Simulation summary

[r²SCAN+rVV10 shifted to the HSE06 gap] orthorhombic BaSeS in No. 66: ideal solar cell efficiency for a 0.5 μm thick absorber with direct absorption only = 15.7 %
[r²SCAN+rVV10 shifted to the HSE06 gap] monoclinic Tl2Rb2Se2S in No. 12: ideal solar cell efficiency for a 0.5 μm thick absorber with direct absorption only = 12.2 %